Simulation summary

r²SCAN run on orthorhombic NbTiLaO6 (Pna21) finished: conventional cell volume = 453.2 Å³, number of formula units Z = 4